Calculated properties

[r2SCAN meta-GGA] rhombohedral Ti2AlC [R3m]: field gradient Vzz (Al) = -4.20 ×10²¹ V/m², field gradient's asymmetry (Al) = 0.00, quadrupole coupling size (Al) = 14.9 MHz, highest NQR line (Al) = 4.47 MHz, field gradient Vzz (C) = 0.47 ×10²¹ V/m², field gradient's asymmetry (C) = 0.00
[r2SCAN meta-GGA] rhombohedral BaGa2As2O7 [R32]: field gradient Vzz (Ba) = -2.65 ×10²¹ V/m², field gradient's asymmetry (Ba) = 0.00, quadrupole coupling size (Ba) = 15.1 MHz, highest NQR line (Ba) = 7.56 MHz, field gradient Vzz (Ga) = -4.15 ×10²¹ V/m², field gradient's asymmetry (Ga) = 0.00
[r²SCAN+rVV10] cubic K2Sn2S3 [I2_13]: field gradient Vzz (S) = 13.0 ×10²¹ V/m², field gradient's asymmetry (S) = 0.19, quadrupole coupling size (S) = 21.9 MHz, highest NQR line (S) = 11.0 MHz
[r2SCAN meta-GGA] orthorhombic Sc2TaCo3 [Cmmm]: field gradient Vzz (Sc) = 0.86 ×10²¹ V/m², field gradient's asymmetry (Sc) = 0.60, quadrupole coupling size (Sc) = 4.60 MHz, highest NQR line (Sc) = 0.949 MHz, field gradient Vzz (Ta) = -8.25 ×10²¹ V/m², field gradient's asymmetry (Ta) = 0.94
[r2SCAN meta-GGA] orthorhombic Ba7HfN6 [Pbcn]: field gradient Vzz (Hf) = -10.4 ×10²¹ V/m², field gradient's asymmetry (Hf) = 0.57, quadrupole coupling size (Hf) = 846 MHz, highest NQR line (Hf) = 175 MHz
[r2SCAN meta-GGA] La2IrCu [P21/m]: field gradient Vzz (Cu) = 4.73 ×10²¹ V/m², field gradient's asymmetry (Cu) = 0.50, quadrupole coupling size (Cu) = 25.2 MHz, highest NQR line (Cu) = 13.1 MHz
[r2SCAN meta-GGA] hexagonal Ti4AlPN2 [P-6m2]: field gradient Vzz (N) = 0.08 ×10²¹ V/m², field gradient's asymmetry (N) = 0.00, quadrupole coupling size (N) = 0.038 MHz, highest NQR line (N) = 0.028 MHz
[r2SCAN meta-GGA] monoclinic RaY2F8 [C2/m]: field gradient Vzz (Ra) = 5.93 ×10²¹ V/m², field gradient's asymmetry (Ra) = 0.43, field gradient Vzz (Y) = 3.49 ×10²¹ V/m², field gradient's asymmetry (Y) = 0.08
[r2SCAN meta-GGA] Zr2Cr4Fe3C3 [C2/c]: field gradient Vzz (Zr) = 4.16 ×10²¹ V/m², field gradient's asymmetry (Zr) = 0.47, quadrupole coupling size (Zr) = 17.7 MHz, highest NQR line (Zr) = 5.10 MHz
[r²SCAN+rVV10] monoclinic C9H21Bi [Pc]: field gradient Vzz (Bi) = -53.4 ×10²¹ V/m², field gradient's asymmetry (Bi) = 0.04, quadrupole coupling size (Bi) = 545 MHz, highest NQR line (Bi) = 90.7 MHz
[r2SCAN meta-GGA] tetragonal Hf3Co2Ir [P4/mmm]: field gradient Vzz (Co) = 0.93 ×10²¹ V/m², field gradient's asymmetry (Co) = 0.00, quadrupole coupling size (Co) = 9.46 MHz, highest NQR line (Co) = 2.03 MHz
[r²SCAN+rVV10] Ba5VN5 [C2/m]: field gradient Vzz (V) = 0.95 ×10²¹ V/m², field gradient's asymmetry (V) = 0.21, quadrupole coupling size (V) = 1.19 MHz, highest NQR line (V) = 0.255 MHz
[r2SCAN meta-GGA] La8Ir5Ag [I-4]: field gradient Vzz (Ag) = -8.62 ×10²¹ V/m², field gradient's asymmetry (Ag) = 0.00
[r2SCAN meta-GGA] rhombohedral Ag5IO6 [R-3c]: field gradient Vzz (I) = -1.44 ×10²¹ V/m², field gradient's asymmetry (I) = 0.00, quadrupole coupling size (I) = 24.0 MHz, highest NQR line (I) = 7.19 MHz, field gradient Vzz (O) = 13.4 ×10²¹ V/m², field gradient's asymmetry (O) = 0.43
[r2SCAN meta-GGA] cubic Ra2LaIrO6 [Fm-3m]: field gradient Vzz (Ra) = 0.00 ×10²¹ V/m², field gradient Vzz (La) = 0.00 ×10²¹ V/m², field gradient Vzz (Ir) = 0.00 ×10²¹ V/m², field gradient Vzz (O) = 6.25 ×10²¹ V/m², field gradient's asymmetry (O) = 0.00, quadrupole coupling size (O) = 3.87 MHz
[r²SCAN+rVV10] monoclinic SnTa2Te4 [P2_1/c]: field gradient Vzz (Sn) = -35.7 ×10²¹ V/m², field gradient's asymmetry (Sn) = 0.73
[r2SCAN meta-GGA] CuMnVS4 [Imma]: field gradient Vzz (Cu) = -0.79 ×10²¹ V/m², field gradient's asymmetry (Cu) = 0.49, quadrupole coupling size (Cu) = 4.20 MHz, highest NQR line (Cu) = 2.18 MHz, field gradient Vzz (Mn) = 0.97 ×10²¹ V/m², field gradient's asymmetry (Mn) = 0.53
[r²SCAN+rVV10] orthorhombic RbAgH2Cl4 [I222]: field gradient Vzz (H) = 0.53 ×10²¹ V/m², field gradient's asymmetry (H) = 0.00, quadrupole coupling size (H) = 0.037 MHz, highest NQR line (H) = 0.028 MHz, field gradient Vzz (Cl) = 11.5 ×10²¹ V/m², field gradient's asymmetry (Cl) = 0.59
[r²SCAN+rVV10] trigonal LiAgPbCl6 [P-31c]: field gradient Vzz (Pb) = 1.63 ×10²¹ V/m², field gradient's asymmetry (Pb) = 0.00, field gradient Vzz (Cl) = 18.3 ×10²¹ V/m², field gradient's asymmetry (Cl) = 0.46, quadrupole coupling size (Cl) = 36.1 MHz, highest NQR line (Cl) = 18.7 MHz
[r2SCAN meta-GGA] tetragonal Co2PdPtGe2 [P4mm]: field gradient Vzz (Co) = -3.40 ×10²¹ V/m², field gradient's asymmetry (Co) = 0.62, quadrupole coupling size (Co) = 34.5 MHz, highest NQR line (Co) = 7.10 MHz, field gradient Vzz (Pd) = -4.63 ×10²¹ V/m²
[r2SCAN meta-GGA] orthorhombic Mn2Co [Pnma]: field gradient Vzz (Co) = -1.47 ×10²¹ V/m², field gradient's asymmetry (Co) = 0.66, quadrupole coupling size (Co) = 14.9 MHz, highest NQR line (Co) = 3.05 MHz
[r2SCAN meta-GGA] La12Ni5Sn [Immm]: field gradient Vzz (Sn) = -4.21 ×10²¹ V/m², field gradient's asymmetry (Sn) = 0.65
[r2SCAN meta-GGA] TaCr3Al2C2 [P3m1]: field gradient Vzz (Ta) = 20.7 ×10²¹ V/m², field gradient's asymmetry (Ta) = 0.12, quadrupole coupling size (Ta) = 1586 MHz, highest NQR line (Ta) = 339 MHz
[r²SCAN+rVV10] monoclinic K2NaScBr6 [P2_1/c]: field gradient Vzz (K) = -0.66 ×10²¹ V/m², field gradient's asymmetry (K) = 0.13, quadrupole coupling size (K) = 0.969 MHz, highest NQR line (K) = 0.486 MHz, field gradient Vzz (Na) = 0.154 ×10²¹ V/m², field gradient's asymmetry (Na) = 0.80
[r2SCAN meta-GGA] orthorhombic BaPdPtAl5 [Imm2]: field gradient Vzz (Ba) = 11.7 ×10²¹ V/m², field gradient's asymmetry (Ba) = 0.39, quadrupole coupling size (Ba) = 67.0 MHz, highest NQR line (Ba) = 34.3 MHz, field gradient Vzz (Pd) = 1.03 ×10²¹ V/m²
[r2SCAN meta-GGA] rhombohedral ZnIn3 [R-3m]: field gradient Vzz (Zn) = -4.09 ×10²¹ V/m², field gradient's asymmetry (Zn) = 0.00, quadrupole coupling size (Zn) = 12.1 MHz, highest NQR line (Zn) = 3.62 MHz
[r2SCAN meta-GGA] orthorhombic Sc(SeO3)Br [Pnma]: field gradient Vzz (Sc) = -3.48 ×10²¹ V/m², field gradient's asymmetry (Sc) = 0.35, quadrupole coupling size (Sc) = 18.5 MHz, highest NQR line (Sc) = 3.92 MHz, field gradient Vzz (Se) = -34.9 ×10²¹ V/m², field gradient's asymmetry (Se) = 0.19
[r2SCAN meta-GGA] Nb2CoNi3 [P63/mmc]: field gradient Vzz (Nb) = -0.79 ×10²¹ V/m², field gradient's asymmetry (Nb) = 0.00, quadrupole coupling size (Nb) = 6.14 MHz, highest NQR line (Nb) = 1.02 MHz, field gradient Vzz (Co) = 1.49 ×10²¹ V/m², field gradient's asymmetry (Co) = 0.00
[r2SCAN meta-GGA] monoclinic Sr2Co2As2N [C2/m]: field gradient Vzz (Sr) = -1.90 ×10²¹ V/m², field gradient's asymmetry (Sr) = 0.07, quadrupole coupling size (Sr) = 14.0 MHz, highest NQR line (Sr) = 2.34 MHz, field gradient Vzz (Co) = 5.09 ×10²¹ V/m², field gradient's asymmetry (Co) = 0.83
[r2SCAN meta-GGA] tetragonal TbNiBC [P4/nmm]: field gradient Vzz (Ni) = 3.08 ×10²¹ V/m², field gradient's asymmetry (Ni) = 0.00, quadrupole coupling size (Ni) = 12.1 MHz, highest NQR line (Ni) = 6.04 MHz, field gradient Vzz (B) = -1.63 ×10²¹ V/m², field gradient's asymmetry (B) = 0.00
[r2SCAN meta-GGA] BaPtRhO6 [P312]: field gradient Vzz (O) = -7.28 ×10²¹ V/m², field gradient's asymmetry (O) = 0.98, quadrupole coupling size (O) = 4.51 MHz, highest NQR line (O) = 1.20 MHz
[r2SCAN meta-GGA] tetragonal TiTa2Pt [P4_2/mmc]: field gradient Vzz (Ti) = 1.92 ×10²¹ V/m², field gradient's asymmetry (Ti) = 0.00, quadrupole coupling size (Ti) = 11.5 MHz, highest NQR line (Ti) = 2.46 MHz, field gradient Vzz (Ta) = 14.5 ×10²¹ V/m², field gradient's asymmetry (Ta) = 0.41